compound	space group	case	method	remark	result	lab value
ZnInAlO4	Cmcm	-	r2SCAN, harmonic	-	vibrational entropy at 298 K by r2SCAN 128.1 J/(mol K); highest phonon at Γ without the LO shift by r2SCAN 790 cm⁻¹; most imaginary phonon (negative, or 0 if there is none) by r2SCAN 0 cm⁻¹; lowest optical phonon at Γ (negative if imaginary) by r2SCAN 80 cm⁻¹; mean phonon frequency by r2SCAN 383 cm⁻¹; zero-point energy by r2SCAN 71.3 meV per atom	-
Hg$_3$Tl$_6$SeS$_2$	C2/m, monoclinic	-	r2SCAN+rVV10	-	energy above hull 52 meV/atom; cohesive energy 2.36 eV/atom; states at Fermi level 0.18 per eV per atom; unenhanced Sommerfeld coefficient 4.9 mJ/(mol K²); density 9.20 g/cm³; formation energy with spin-orbit coupling -0.206 eV/atom	-
TaNbInC	P$\bar{3}$m1, trigonal	-	r²SCAN	-	energy above hull 30 meV/atom; cohesive energy 6.59 eV/atom; states at Fermi level 0.41 per eV per atom; unenhanced Sommerfeld coefficient 3.92 mJ/(mol K²); density 10.62 g/cm³; formation energy with spin-orbit coupling -0.498 eV/atom	-
CoPt$_3$	R$\bar{3}$m, rhombohedral	-	PBEsol+DMFT	-	electronic heat capacity coefficient γ 65.64 mJ/(mol K²)	-
HfMoS$_2$Te$_2$	P$\bar{6}$m2, hexagonal	-	PBEsol+DMFT	-	electronic heat capacity coefficient γ 6.864 mJ/(mol K²)	-
MoPd$_2$Pt$_3$	Cmmm, orthorhombic	-	r²SCAN	-	energy above hull 33 meV/atom; cohesive energy 5.34 eV/atom; states at Fermi level 0.77 per eV per atom; unenhanced Sommerfeld coefficient 10.92 mJ/(mol K²); density 16.43 g/cm³; formation energy with spin-orbit coupling -0.188 eV/atom	-
Sc2CoAl	P4/mmm	on the lattice of Sc2CoIn	PBEsol+DMFT	-	electronic heat capacity coefficient γ 11.536 mJ/(mol K²)	-
B20 manganese monosilicide (MnSi)	P2$_1$3, cubic	external pressure of 5 GPa	PBEsol+DMFT	-	electronic heat capacity coefficient γ 9.794 mJ/(mol K²)	MnSi (B20, P213) at ambient pressure: Sommerfeld coefficient = 36 mJ/(mol K²) (helical magnetic state)
NiAg$_2$Cu$_4$	R3m, rhombohedral	-	PBEsol+DMFT	-	electronic heat capacity coefficient γ 11.235 mJ/(mol K²)	-
Y6MgRu5	Immm	-	r²SCAN	-	energy above hull 31 meV/atom; cohesive energy 5.11 eV/atom; states at Fermi level 0.57 per eV per atom; unenhanced Sommerfeld coefficient 16.0 mJ/(mol K²); density 7.20 g/cm³	-
BaCo(PO$_4$)$_2$	R$\bar{3}$, rhombohedral	-	r2SCAN+U	-	isochoric heat capacity (50 K) 31 J/(mol K); isochoric heat capacity (100 K) 78 J/(mol K); isochoric heat capacity (200 K) 151 J/(mol K); isochoric heat capacity (298 K) 197 J/(mol K); isochoric heat capacity (600 K) 260 J/(mol K); isochoric heat capacity (1000 K) 283 J/(mol K)	-
Sc2(SeO3)3	P63/m	-	r²SCAN	-	vibrational entropy (50 K) 32 J/(mol K); vibrational entropy (100 K) 92 J/(mol K); vibrational entropy (200 K) 209 J/(mol K); vibrational entropy (298 K) 304 J/(mol K); vibrational entropy (600 K) 510 J/(mol K); vibrational entropy (1000 K) 679 J/(mol K)	-
FeCoZnGe	I-4m2	-	r²SCAN	-	energy above hull 181 meV/atom; cohesive energy 3.63 eV/atom; states at Fermi level 0.37 per eV per atom; unenhanced Sommerfeld coefficient 3.52 mJ/(mol K²); density 8.72 g/cm³	-
Fe$_2$Rh	Cmcm, orthorhombic	-	r²SCAN	-	energy above hull 9 meV/atom; cohesive energy 5.11 eV/atom; states at Fermi level 0.39 per eV per atom; unenhanced Sommerfeld coefficient 2.73 mJ/(mol K²); density 9.22 g/cm³	-
GaSiAsS	P3m1, trigonal	-	r2SCAN+rVV10	-	isochoric heat capacity (50 K) 21.6 J/(mol K); isochoric heat capacity (100 K) 47.2 J/(mol K); isochoric heat capacity (200 K) 76.4 J/(mol K); isochoric heat capacity (298 K) 87.6 J/(mol K); isochoric heat capacity (600 K) 96.4 J/(mol K); isochoric heat capacity (1000 K) 98.4 J/(mol K)	-
NiCu2Al	P4/mmm	-	PBEsol	-	lowest optical phonon at the zone centre (negative if imaginary) 176.7 cm⁻¹; mean linear thermal expansion coefficient at 300 K 12.91 10⁻⁶/K; mean Grüneisen parameter at 300 K 1.949; heat capacity at constant pressure at 300 K 94.96 J/(mol K); entropy at 298.15 K 114.36 J/(mol K)	-
BaYPt$_2$Ga$_2$	P$\bar{3}$m1, trigonal	-	r²SCAN	-	energy above hull 38 meV/atom; cohesive energy 4.89 eV/atom; states at Fermi level 0.56 per eV per atom; unenhanced Sommerfeld coefficient 7.92 mJ/(mol K²); density 9.00 g/cm³; formation energy with spin-orbit coupling -1.009 eV/atom	-
Mg$_3$ZrRh$_4$	R$\bar{3}$m, rhombohedral	-	r²SCAN	-	energy above hull 6 meV/atom; cohesive energy 4.78 eV/atom; states at Fermi level 0.40 per eV per atom; unenhanced Sommerfeld coefficient 7.60 mJ/(mol K²); density 7.73 g/cm³	-
anti-NiAs-type niobium nitride (NbN)	-	-	PBEsol+DMFT	-	electronic heat capacity coefficient γ 1.058 mJ/(mol K²)	NbN (phase not stated): Sommerfeld coefficient = 2.6 mJ/(mol K²) (low-temperature specific heat)
Zr$_5$Ga$_2$C$_3$	R$\bar{3}$m, rhombohedral	element: Ga	r2SCAN, harmonic	-	ratio of the lowest phonon gap's upper edge to its lower (1 if there is no gap) by r2SCAN 1.64; zero-point energy by r2SCAN 53.2 meV per atom; vibrational entropy at 298 K by r2SCAN 250 J/(mol K); mean frequency of Ga's vibrations by r2SCAN 113 cm⁻¹; mean force constant of Ga by r2SCAN 68 N/m; root-mean-square displacement of Ga along one axis at 0 K by r2SCAN 0.0534 Å	-
LaAl$_2$Si$_2$	P$\bar{3}$m1, trigonal	-	r²SCAN	-	energy above hull 0.0 meV/atom; cohesive energy 4.55 eV/atom; states at Fermi level 0.36 per eV per atom; unenhanced Sommerfeld coefficient 4.30 mJ/(mol K²); density 3.80 g/cm³	-
Ca$_2$MgPd$_5$Ga$_2$	P4/mbm, tetragonal	-	r²SCAN	-	energy above hull 77 meV/atom; cohesive energy 3.92 eV/atom; states at Fermi level 0.37 per eV per atom; unenhanced Sommerfeld coefficient 8.7 mJ/(mol K²); density 7.18 g/cm³	-
La4Au2O	Cmce	-	r²SCAN	-	energy above hull 38 meV/atom; cohesive energy 5.00 eV/atom; states at Fermi level 0.86 per eV per atom; unenhanced Sommerfeld coefficient 14.21 mJ/(mol K²); density 8.41 g/cm³; formation energy with spin-orbit coupling -1.393 eV/atom	-
InGa$_2$PAs$_2$	Cm, monoclinic	-	r²SCAN	-	lowest optical phonon at the zone centre (negative if imaginary) 66.22 cm⁻¹; mean linear thermal expansion coefficient at 300 K 5.489 10⁻⁶/K; mean Grüneisen parameter at 300 K 0.725; heat capacity at constant pressure at 300 K 138.30 J/(mol K); entropy at 298.15 K 194.22 J/(mol K)	-
TiAuAl	F$\bar{4}$3m, cubic	(110) surface plane, d$_{slab}$ = 6.4 Å	PBEsol+DMFT	-	electronic heat capacity coefficient γ 6.405 mJ/(mol K²)	-
Ti3Co2Au3	P-62m	at 8 GPa	PBEsol+DMFT	-	electronic heat capacity coefficient γ 19.360 mJ/(mol K²)	-
YRhTe	F-43m	-	PBEsol	-	lowest optical phonon at the zone centre (negative if imaginary) 149.3 cm⁻¹; mean linear thermal expansion coefficient at 300 K 10.15 10⁻⁶/K; mean Grüneisen parameter at 300 K 1.900; heat capacity at constant pressure at 300 K 73.05 J/(mol K); entropy at 298.15 K 108.54 J/(mol K)	-
71.8SiO$_2$–19.9Y$_2$O$_3$–8.3B$_2$O$_3$ glass (mol%)	-	-	r2SCAN+rVV10	a learned potential made the glass	vibrational entropy at 300 K 1.91 k_B per atom; zero-point energy 95.0 meV/atom	-
VW$_2$Mn$_5$B$_2$	P4/mbm, tetragonal	-	r²SCAN	-	energy above hull 133 meV/atom; cohesive energy 5.07 eV/atom; states at Fermi level 0.48 per eV per atom; unenhanced Sommerfeld coefficient 11.2 mJ/(mol K²); density 11.05 g/cm³; formation energy with spin-orbit coupling -0.153 eV/atom	-
ScRhPtAu	Pmmm	-	PBEsol+DMFT	-	electronic heat capacity coefficient γ 9.096 mJ/(mol K²)	-
Sc$_2$Ti$_2$O$_7$	C2/m, monoclinic	-	r2SCAN, harmonic	-	vibrational entropy at 298 K by r2SCAN 192 J/(mol K); highest phonon at Γ without the LO shift by r2SCAN 886 cm⁻¹; most imaginary phonon (negative, or 0 if there is none) by r2SCAN 0 cm⁻¹; lowest optical phonon at Γ (negative if imaginary) by r2SCAN 103 cm⁻¹; mean phonon frequency by r2SCAN 387 cm⁻¹; zero-point energy by r2SCAN 72.0 meV per atom	-
Li3PrSb2 (lithium praseodymium antimonide)	P-3m1	-	r²SCAN	4f levels left out	energy above hull 0.0 meV/atom; states at Fermi level 0.016 per eV per atom; unenhanced Sommerfeld coefficient 0.24 mJ/(mol K²); density 4.95 g/cm³; formation energy with spin-orbit coupling -0.997 eV/atom	-